DFT results

Q: What does LDA give for the (101) facet of Sn₄SbAs₂ [I4̄2m] (thickness t = 15.7 Å)?
A: The WF is 4.40 eV.

Task: estimate the r²SCAN result for the (001) surface of Ga [Cmce] (ending in Ga over Ga).
Answer: WF 4.15 eV
In the lab, Ga (orthorhombic, Cmce) shows a work function of 4.2 eV.

Q: What does rev-vdW-DF2 give for an atomically thin sheet of lanthanum dibromide [R3m] (1L)?
A: The WF is 4.24 eV.

Q: What does r²SCAN+SOC give for the (101̄1) facet of HfCu₂ [P6/mmm] (thickness t = 15.6 Å)?
A: The WF is 4.24 eV.

Q: What does r²SCAN give for the (001) facet of YbPdAl [Pnma] (top layer Yb, then Pd)?
A: The WF is 3.00 eV.

Task: estimate the r²SCAN result for the (210) facet of Pd₂Zn [Pnma].
Answer: WF 4.83 eV

Task: estimate the r²SCAN result for the (001) facet of Ti₂GeSi₃ [Pmmn] (top layer Si, then Ti).
Answer: WF 4.19 eV

Task: estimate the r²SCAN result for the (001) facet of BaRhIn₃ [Cmmm] (top layer 5 In, then Ba₂Rh₂In).
Answer: WF 4.30 eV

Task: estimate the r²SCAN result for the (0001) surface of Co6Si2B [P-62m] (ending in Co3Si2 over Co3B).
Answer: WF 4.16 eV

Q: What does r²SCAN give for the (131) surface of Er2NiSn6 [Cmmm] (no spin)?
A: The WF is 4.08 eV.

Q: What does r²SCAN+rVV10 give for the (110) surface of Sc3PbB [Pm-3m]?
A: The WF is 2.58 eV.

Task: estimate the r²SCAN result for the (303̄4) facet of Ta₃CoB₅ [P6̄2c] (without spin polarization).
Answer: WF 4.46 eV

Task: estimate the r²SCAN result for the (101) surface of ZrPdSb [Pnma].
Answer: WF 3.78 eV

Q: What does r²SCAN+rVV10 give for the (010) surface of BaSrZn3 [Cmcm] (ending in Ba over Zn)?
A: The WF is 2.44 eV.

Task: estimate the r²SCAN result for the (221) facet of TiW₃ [Fm3̄m].
Answer: WF 4.18 eV

Q: What does r²SCAN give for the (101) facet of SrIrGe₃ [I4mm] (top layer a half-occupied layer of Sr, then Ge and Ir)?
A: The WF is 2.98 eV.

Task: estimate the r²SCAN result for the (101) surface of TiW2Au [P42/mmc].
Answer: WF 4.23 eV

Task: estimate the r²SCAN result for the (110) facet of Zr₃TiN [C2/m] (top layer a half-occupied layer of N, then Zr).
Answer: WF 3.87 eV

Q: What does GGA-PBEsol give for the (100) facet of ThPd₂Ge₂ [I4/mmm] (thickness t = 6.4 Å)?
A: The WF is 4.19 eV.

Q: What does r²SCAN give for the (101) facet of Ag₂CuGeS₄ [I4̄] (top layer Ag, then S)?
A: The WF is 5.19 eV.

Task: estimate the r²SCAN result for the (111) surface of ZrZn [Pm-3m] (ending in Zr over Zn).
Answer: WF 2.93 eV

Q: What does r²SCAN give for the (0001) facet of hexagonal Pd₂Ge [P6̄2m] (top layer Pd₃Ge₂, then Pd₃Ge)?
A: The WF is 4.45 eV.

Q: What does r²SCAN give for the (111) surface of YTaN2 [Pnma]?
A: The WF is 3.16 eV.

Q: What does r²SCAN give for the (110) facet of CaRu₂B₂ [Fddd]?
A: The WF is 4.34 eV.